DFT results

We ran PBEsol on orthorhombic Ni-Au-Ag-In compound Ni$_2$AuAgIn$_2$ in Amm2 and found that its D(E) averaged from about 0.2 eV below to about 0.2 eV above E$_F$ is 0.469 states/eV per atom.
When tetragonal Mo-Ru-Al compound Mo$_2$RuAl in P4mm is calculated with TM, the D(E) averaged from about 0.2 eV below to about 0.2 eV above E$_F$ is 0.813 states/eV per atom and the Fermi velocity averaged over the Fermi surface is 2.922 10⁵ m/s.
We ran r2SCAN on orthorhombic Y-Au-Ni compound YAuNi in Imma and found that its D(E) averaged from about 0.2 eV below to about 0.2 eV above E$_F$ is 0.585 states/eV per atom, its Drude plasma energy ħω_p averaged over directions is 3.929 eV and its orientationally averaged ρλ figure of merit is 14.31 10⁻¹⁶ Ω m².
We ran r2SCAN on orthorhombic PdNi$_5$B$_2$ (palladium nickel boride) in Immm and found that its D(E) averaged from about 0.2 eV below to about 0.2 eV above E$_F$ is 0.520 states/eV per atom, its shear modulus (VRH average) is 74.41 GPa, its isotropic Young's modulus in the Voigt–Reuss–Hill (VRH) scheme is 200.3 GPa, its ν$_{VRH}$ is 0.346, its v$_L$ (polycrystal) is 6.053 km s⁻¹ and its aggregate shear-wave velocity V$_S$ is 2.938 km s⁻¹.
When orthorhombic Ru-Rh-Pt-Al compound RuRhPtAl$_3$ in Amm2 ((001) biaxial strain, ε = -1.5%) is calculated with PBEsol, the D(E) averaged from about 0.2 eV below to about 0.2 eV above E$_F$ is 0.208 states/eV per atom, the strain-induced change in total energy is 7.497 meV/atom and the mean in-plane stress (negative in compression) is -6.172 GPa.
When V3Pd2 in I4/mmm is calculated with HSE06, the D(E) averaged from about 0.2 eV below to about 0.2 eV above E$_F$ is 0.610 states/eV per atom.
When orthorhombic MgZr$_3$N (magnesium zirconium nitride) in Pmmm (at 12 GPa) is calculated with r2SCAN, the D(E) averaged from about 0.2 eV below to about 0.2 eV above E$_F$ is 0.548 states/eV per atom.
We ran r2SCAN on tetragonal TiNi$_6$As (titanium nickel arsenide) in P4/mmm and found that its D(E) averaged from about 0.2 eV below to about 0.2 eV above E$_F$ is 0.545 states/eV per atom.
When tetragonal LaNRh$_2$Si$_2$ in I4/mmm is calculated with rev-vdW-DF2, the D(E) averaged from about 0.2 eV below to about 0.2 eV above E$_F$ is 0.373 states/eV per atom.
When tetragonal Sc-Nb-Ru compound ScNb$_2$Ru$_3$ in P4/mmm is calculated with PBEsol (remark: doubtful), the D(E) averaged from about 0.2 eV below to about 0.2 eV above E$_F$ is 0.708 states/eV per atom.
We ran HSE06 on cubic Ti-Ru-Rh compound TiRu$_6$Rh in Fm$\bar{3}$m and found that its D(E) averaged from about 0.2 eV below to about 0.2 eV above E$_F$ is 0.888 states/eV per atom.
When hexagonal Ca-Zn-Sn compound CaZnSn in P6$_3$/mmc is calculated with PBEsol, the D(E) averaged from about 0.2 eV below to about 0.2 eV above E$_F$ is 0.228 states/eV per atom, the Drude plasma energy ħω_p averaged over directions is 3.093 eV, the ħω_p,ab is 3.232 eV, the intraband plasma frequency ω$_p$ (E ∥ c) is 2.796 eV, the orientationally averaged ρλ figure of merit is 36.86 10⁻¹⁶ Ω m² and the ρ$_{0λ}$ within the basal plane is 34.61 10⁻¹⁶ Ω m².